Computed values

According to r2SCAN+rVV10, Bi$_7$CrSb$_{24}$S$_{48}$ in P1 has a ρ of 4.98 g cm⁻³, an energy relative to the most stable decomposition products of 37 meV/atom and an atomization energy per atom of 3.29 eV atom⁻¹.